First-principles data

TiC (100) [Fm-3m]/Bi2Se3 (0001) [R-3m]; r²SCAN+rVV10 with HSE06 band edges (remark: this method failed a lab check: a barrier's change between two metals on one substrate); p-type Schottky barrier height: 1.05 eV
epitaxial BaO on Si(001), with 0 added O atoms; r²SCAN with dielectric-dependent hybrid r²SCAN band edges (remark: this method failed its lab check); valence band discontinuity ΔE_v (positive if higher in Si): 2.75 eV; E_c(BaO) − E_v(Si): 1.39 eV
a-Si0.8Al0.2O1.9 in contact with 4H-SiC; r²SCAN with hybrid band edges (remark: a learned potential made the glass); valence band discontinuity ΔE_v (positive if higher in 4H-SiC): 3.29 eV
crystalline MoWC2 on amorphous HfO2; r²SCAN with HSE06 band edges (remark: a learned potential made the glass; doubtful); p-type Schottky barrier height: 3.839 eV
crystalline Ti3V in contact with a-ZrO2, with 7 O/nm² at the interface; r²SCAN with HSE06 band edges (remark: a learned potential made the glass; doubtful); p-type Schottky barrier height: 4.314 eV
CaHf on amorphous Al2O3; r²SCAN with HSE06 band edges (remark: a learned potential made the glass; doubtful); p-type Schottky barrier height: 5.06 eV
PbI2 monolayer on a RuAl (110) electrode; r²SCAN+rVV10 with HSE06 band edges (remark: the sheet didn't stay whole; this method failed a lab check: a barrier's change between two contacts, against spectra); p-type Schottky barrier height: 2.085 eV
crystalline Nb3TaC4 on amorphous Al2O3 with 2 O/nm² between them; r²SCAN with HSE06 band edges (remark: a learned potential made the glass; doubtful); p-type Schottky barrier height: 3.25 eV